Calculated properties

According to PET-OMAD-S (machine-learned potential), beta-magnesium arsenide has a volume of the unit cell of 104.9 Å³ and a number of atoms in the cell of 5.